Formula & Space group & Functional & Result \\
\hline
rhombohedral Ti₂In₂N & R-3m & r2SCAN & density 6.84 g/cm³; energy above competing phases 35 meV/atom; cohesive energy 4.72 eV/atom; states at Fermi level 0.56 per eV per atom \\
cubic YbIn & Pm-3m & PBEsol & mean Fermi velocity 8.865 10⁵ m/s \\